Compound & Symmetry & Theory & Result \\
\hline
nickel diphosphide (NiP$_{2}$) & Pnnm & DFT-PBEsol & cell volume V (6 atoms) 80.62 Å³; volume per atom 13.44 Å³ \\
Ni$_{3}$Zn & I4/mmm & MS1 & cell volume V (Z = 2) 87.34 Å³ \\
InSb$_{2}$S$_{4}$Cl & C2/m & r²SCAN+D3(BJ) & unit cell volume (Z = 4) 775.0 Å³; volume per atom 24.22 Å³ \\
InGaAl5As7 & Cm & GFN1-xTB (tight binding) & unit-cell volume 629.7 Å³; number of atoms in the cell 28 \\
Zr2SSe2Te & P3m1 & rVV10 & unit cell volume 159.3 Å³; number of atoms in the cell 6; volume per atom 26.55 Å³ \\
Tl$_{2}$Sn$_{2}$Se$_{3}$ & C2/c & r²SCAN+rVV10 & unit-cell volume (28 atoms) 829.9 Å³ \\
PtPSe4 & No. 12 & r²SCAN+rVV10 & unit cell volume (12 atoms) 257.2 Å³; volume per atom 21.43 Å³ \\
Li2WO3(TeO3) & P21/c & DFT-PBE & cell volume V 508.4 Å³; number of formula units Z 4 \\
SnH$_{3}$BrClF & Pnma & r²SCAN+rVV10 & unit cell volume (28 atoms) 577.9 Å³ \\
TaFe$_{2}$ & P6$_{3}$/mmc & DFT-r2SCAN & volume of the unit cell 162.0 Å³; number of formula units Z 4; volume per atom 13.50 Å³ \\
Al$_{3}$Ga$_{4}$N$_{4}$P$_{3}$ & Imm2 & rev-vdW-DF2 & volume of the unit cell 414.9 Å³; number of formula units Z 2 \\
Pt35SnS36 & Pmmm & r²SCANh & unit cell volume (72 atoms) 1349 Å³ \\
CdHgTe$_{2}$ & Pmc2$_{1}$ & DFT-HSE06 & cell volume 283.0 Å³; number of formula units Z 2 \\
B19 WIr & - & DFT-HSE06 & cell volume V 58.85 Å³; number of atoms in the cell 4; volume per atom 14.71 Å³ \\
Hf$_{3}$ZrIn$_{2}$C$_{2}$ & P$\bar{3}$m1 & PET-OMAD-S (machine-learned potential) & volume of the conventional unit cell 278.2 Å³; number of formula units Z 2 \\
C49 zirconium disilicide & - & HISS & unit cell volume (Z = 4) 197.3 Å³ \\
CeNi5Ge3 & Cmcm & DFT-r2SCAN & cell volume V (Z = 4) 528.1 Å³ \\
ZnAl$_{5}$O$_{8}$ & F$\bar{4}$3m & DFT-r2SCAN & conventional cell volume 535.9 Å³; number of atoms in the cell 56 \\
AgPb & P4/mmm & DFT-PBEsol & conventional cell volume (Z = 1) 45.74 Å³; volume per atom 22.87 Å³ \\
TaW$_{5}$ & C2/m & HSE12s & volume of the conventional unit cell (Z = 2) 192.8 Å³ \\
Pd$_{6}$SiAs$_{2}$ & P$\bar{6}$2m & DFT-r2SCAN & unit cell volume (9 atoms) 135.4 Å³; volume per atom 15.04 Å³ \\
C10H8Br2Cl2Sb2Pt & P-1 & r²SCAN+D3(BJ) & unit cell volume (25 atoms) 363.1 Å³ \\
Rb$_{3}$NaAu$_{2}$P$_{2}$ & Pm & DFT-HSE06 & volume of the conventional unit cell 241.0 Å³; number of atoms in the cell 8 \\
ε-InSe & P-6m2 & r²SCAN+D4 & unit-cell volume 238.5 Å³; number of formula units Z 4; volume per atom 29.81 Å³ \\
Ca$_{2}$AuBi & Fm$\bar{3}$m & DFT (LDA) & cell volume 402.9 Å³; number of formula units Z 4; volume per atom 25.18 Å³ \\
LiCd2GaS4 & I-42m & SevenNet-0 (machine-learned potential) & unit cell volume (16 atoms) 373.8 Å³ \\
La$_{8}$As$_{3}$NS$_{3}$ & R$\bar{3}$m & DFT-PBEsol & cell volume V (hexagonal axes) 1228 Å³; number of atoms in the cell 45 \\
PtSb4 & Ccce & PET-OMat-S (machine-learned potential) & volume of the unit cell (Z = 4) 512.5 Å³; volume per atom 25.62 Å³ \\
GeSi$_{2}$ & P3m1 & MACE-MPA-0 (machine-learned potential) & volume of the unit cell (12 atoms) 257.6 Å³ \\
YCuBN & P4/nmm & DFT-r2SCAN & unit cell volume (Z = 2) 94.16 Å³ \\
Cd$_{4}$ZnGaN$_{2}$ & P$\bar{6}$m2 & DFT-PBEsol & unit-cell volume (8 atoms) 132.7 Å³ \\
BaHfV$_{2}$O$_{8}$ & P$\bar{3}$m1 & LDA+U & conventional cell volume (Z = 1) 190.4 Å³; volume per atom 15.87 Å³ \\